Computed values

Calculations on the (100) surface of Mg2HgS3 (Cmc21) with r2SCAN meta-GGA yield a surface energy σ of 0.43 J/m2.
With r2SCAN meta-GGA, we obtain for the (31-2) surface of Ti4InN (C2/m) a surface energy σ of 1.73 J/m2.
With r2SCAN meta-GGA, we obtain for the (10-17) surface of Rb6PdSi2 (R-3m) a surface energy σ of 0.18 J/m2.
With r2SCAN+D3(BJ), we obtain for a (11-20) slab of rhombohedral magnesium titanium carbide (MgTi2C) (R-3m) (t_film = 9.2 Å) (remark: doubtful: it includes the strain energy of another functional's geometry) a surface energy σ of 2.54 J/m2.